Within r²SCAN, La6Mg23Te in Fm-3m, no. 225 is found to have a La 5d PDOS at E_F (states/eV/La atom) of 1.45, a La 4f PDOS at E_F (states/eV/La atom) of 0.10, a Te 5s PDOS at E_F (states/eV/Te atom) of 0.008 and a Te 5p PDOS at E_F (states/eV/Te atom) of 0.035.
amorphous As0.12Te0.5S0.38 was studied in r2SCAN+rVV10 (remark: a learned potential made the glass), where its harmonic c_V at 100 K equals 0.207 kJ/(kg K), its harmonic c_V at 150 K equals 0.242 kJ/(kg K), its harmonic c_V at 200 K equals 0.260 kJ/(kg K), its harmonic c_V at 250 K equals 0.270 kJ/(kg K), its harmonic c_V at 300 K equals 0.277 kJ/(kg K) and its harmonic c_V at 400 K equals 0.284 kJ/(kg K).
Within r²SCAN, AuTiV2 in Ama2, no. 40 is found to have a largest sphere-integrated spin magnetisation of 1.42 μB, an average spin splitting in the highest 1 eV of occupied states of 0.090 eV, an average spin splitting within 1 eV above the conduction band minimum of 0.13 eV, a maximal spin polarization P of the charge current of 30 % and a total energy of the lowest non-AM ordering minus that of the lowest AM ordering of 3.3 meV per magnetic atom.
Within r2SCAN+rVV10, Ca3S2Te in P-3m1, no. 164 (at a temperature of 600 K) is found to have a phonon thermal conductivity in the a direction inside one 100 nm grain of 2.8 W/mK, an intragrain lattice thermal conductivity along b for a grain size of 100 nm of 2.8 W/mK and a c-axis κ_ph within one 100 nm crystallite of 1.8 W/mK.
Ca3Sn4Y3 in Amm2, no. 38 was studied in r²SCAN, where its total DOS at the Fermi energy calculated with SOC equals 0.51 per eV per atom.
Within r²SCAN, GeNi4P3Y2 in P-4m2, no. 115 is found to have an ε_2^inter(0.5 eV) of 50, an ε_2^inter(0.75 eV) of 35, an ε_2^inter(1 eV) of 26, an ε_2^inter(1.25 eV) of 17, an ε_2^inter(1.5 eV) of 16 and an ε_2^inter(2 eV) of 16.
The (023) surface of Zr4SiN2 in Cmcm was studied in r²SCAN, where its WF equals 3.40 eV.
YGa3S6 in R-3 was studied in HSE06, where its computed VBM–CBM gap equals 2.23 eV.
Within rev-vdW-DF2, CoSb3 skutterudite is found to have a unit-cell parameter a of 9.079 Å. In experiments on CoSb3 (Im-3), a = 9.039 Å (skutterudite, 298 K).
Within r²SCAN, Ba2RhSn6 in P-3m1 is found to have a N(E_F) of 0.38 per eV per atom.
AsF4Tl in C2, no. 5 was studied in r²SCAN, where its mean atoms-in-molecules (AIM) charge on Tl equals 0.90 e, its mean atoms-in-molecules (AIM) charge on As equals 2.06 e and its mean atoms-in-molecules (AIM) charge on F equals -0.74 e.
Ce2UPu3N6 in C2/m was studied in r²SCAN, where its U atomic magnetic moment μ(U) equals 0.83 μB.
Within r²SCAN, TiNi4Cu3 in I4/mmm (remark: metallic, and in good metals electrons carry most of the heat) is found to have a ratio of bulk modulus to shear modulus of 2.74, a longitudinal sound velocity v_L of 5.74 km s⁻¹, a sound velocity v_T (shear mode) of 2.84 km s⁻¹, a v_m of 3.19 km s⁻¹, a T_D of 423 K and a κ_ph,min of 1.3 W/mK.
A (100) slab of CuHfInNi in F-43m, no. 216 (top layer half a plane of NiCu, then HfIn) was studied in r²SCAN, where its WF equals 4.26 eV.
AsBi2S2 in C2/m, no. 12 was studied in r2SCAN+rVV10, where its C44 equals 39.3 GPa, its C55 equals 19.3 GPa, its C66 equals 13.3 GPa, its C15 equals -1.8 GPa, its C25 equals 3.2 GPa and its C35 equals 0.1 GPa.
Cd2Mg4SeTe5 in P1, no. 1 was studied in revTPSS, where its computed VBM–CBM gap equals 1.92 eV.
AsAtTe in P3m1, no. 156 was studied in r2SCAN+rVV10 shifted to the HSE06 gap, where its computed onset energy in excess of the band gap E_g equals 0.15 eV, its direct absorption edge (α = 10 μm⁻¹) equals 1.44 eV, its direct-transition absorption coefficient α(589 nm) equals 51 per μm and its photovoltaic efficiency limit of a 0.5 μm film from direct optical transitions equals 28.6 %.
A disordered solid solution of Re1−xHfx (x = 0.5) in P6_3/mmc, no. 194 was studied in r²SCAN (remark: The cell didn't keep the structure that is given, since the atoms of one kind of site moved 0.43 Å together, its atoms lie 0.41 Å (rms) from their sites and it was strained by 11%, so its values are those of a distorted form), where its alloy formation energy relative to the end members equals -104.7 meV atom⁻¹, its regular-solution coefficient of the mixing energy equals -0.419 eV per shared site, its mass per unit volume equals 17.27 g cm⁻³ and its (V − V_Vegard)/V_Vegard equals -2.0 %.
Within r2SCAN+rVV10, Hf3Li4S8 in R-3m, no. 166 is found to have a volume per atom of 18.4 Å³/atom.
C2H10Cl2N2O in P2_1/c, no. 14 was studied in r2SCAN+rVV10 shifted to the HSE06 gap, where its RI (long-wavelength limit) equals 1.65, its ε_∞ equals 2.71, its n(589 nm) equals 1.66, its birefringence Δn at long wavelengths equals 0.033, its birefringence value (Δn) at λ = 589 nm equals 0.034 and its constringence equals 57.
pyrochlore-type In2O7Si2 was studied in r²SCAN, where its compression modulus equals 263 GPa.
Within r²SCAN, a (110) slab of GeMg2N4Sn in Pmn2_1, no. 31 (top layer GeN, then MgN) is found to have a γ_surf of 1.70 J/m^2.
Within HSE06, CuTi3Zn2 in P4/mmm, no. 123 is found to have a N(E) within ~0.4 eV of E_F of 0.770 states/eV per atom.
Within r2SCAN shifted to the HSE06 gap, Bi6F8O5 in P1, no. 1 is found to have a refractive index n for 589 nm light polarised nearly perpendicular to (010) of 2.07, a real part of the refractive index at 589 nm with the electric field 22° off the a axis of 2.14 and a principal index of refraction at λ = 589 nm with vibration direction 23° from c of 2.15.